At the HSE level, MnTi2O5 (space group C2/c) shows a sizes of the largest moments within atomic spheres (Mn) of 4.20 μB. At the r2SCAN+rVV10 level, rhombohedral Sb2TeI (space group R-3m) shows a volume of 36 Å³ per atom. According to GGA-PBEsol, monoclinic Si5C2Ge3 (space group Cm) has a lowest optical phonon at the zone centre (negative if imaginary) of 83.27 cm⁻¹. According to r2SCAN + SOC, holes in tetragonal Ag2Cu2TiS4 (space group I-42m) has a Seebeck coefficient at 900 K (doping 1e+18 per cm³) of 780 μV/K, a Seebeck coefficient at 900 K (doping 1e+19 per cm³) of 582 μV/K, a Seebeck coefficient at 900 K (doping 1e+20 per cm³) of 385 μV/K and a Seebeck coefficient at 900 K (doping 1e+21 per cm³) of 199 μV/K. At the r2SCAN + SOC level, cubic ZrCo4Ga (space group F-43m) shows a spin magnetisation of 0.94 T. According to r2SCAN with HSE06 band edges, a Mg atom occupying a Sc lattice site in double perovskite Ba2ScTaO6 (space group Fm-3m) has a zero phonon line (electron capture at charge 0) of 4.10 eV, a relaxation energy (electron capture at charge 0) of 1.13 eV, a mean phonon energy (electron capture at charge 0) of 50 meV, a lower bound on the Huang Rhys factor (electron capture at charge 0) of 22.6, a classical barrier to nonradiative capture (electron capture at charge 0) of 1.96 eV and an emission peak if radiative (electron capture at charge 0) of 2.97 eV. According to r2SCAN+U+rVV10, TlTi2Cl6 (space group C2/m) has an energy above hull of 25 meV/atom, a density of 3.41 g/cm³ and a formation energy with spin-orbit coupling of -1.703 eV/atom. At the r²SCAN level, orthorhombic La3Sc2Mg3 (space group Immm) shows a plasma frequency of 2.02 eV, a rms Fermi velocity of 1.99 ×10⁵ m/s, a resistivity times mean free path of 26.5 ×10⁻¹⁶ Ω m², a lowest plasma frequency of 0.84 eV, a highest plasma frequency of 2.50 eV and a resistivity times mean free path along best axis of 18.7 ×10⁻¹⁶ Ω m². At the HSE level, monoclinic C12H12MnN10O2 (space group P21/c) shows a calculated band gap of 3.2 eV. At the GGA-PBEsol level, tetragonal Ta3Cu2 (space group I4/mmm) shows a resistivity times mean free path, ρλ (along c) of 20.68 10⁻¹⁶ Ω m², a Poisson's ratio (Hill average) of 0.337, a longitudinal speed of sound in a polycrystal of 4.498 km/s, a transverse speed of sound in a polycrystal of 2.229 km/s and an elastic Debye temperature of 300.1 K. According to r²SCAN, tetragonal AcZn2PN4 (space group I-42m) has a formation energy of -0.8 eV per atom. At the r2SCAN+U shifted to the HSE06 gap level, triclinic CaNi2O4 (space group P-1) shows a calculated onset above band gap of 0.36 eV, an onset of direct absorption at 10 per μm of 3.67 eV, a direct absorption at 589 nm of 0.00 per μm and an efficiency of an ideal solar cell 0.5 μm thick by direct absorption of 7.3 %. According to r2SCAN+rVV10, K4Mo2O7(O2) (space group Cm) has a volume of 17 Å³ per atom. According to r²SCAN, triclinic AgGaGeS4 (space group P1) has an electron mass (at 5° from a) of 0.36 m_e, an electron mass (at 24° from the normal to the ac plane) of 0.58 m_e and an electron mass (at 11° from the normal to the ab plane) of 0.71 m_e. According to r²SCAN, CaWN3 (space group C2/m) has an electron effective mass of 0.87 electron masses. According to r2SCAN shifted to the HSE06 gap, monoclinic Ag3HfF9 (space group Cc) has a refractive index at 589 nm (along b) of 0.80, a refractive index at 589 nm (at 3° from c) of 1.11 and a refractive index at 589 nm (nearly perpendicular to the bc plane) of 1.45.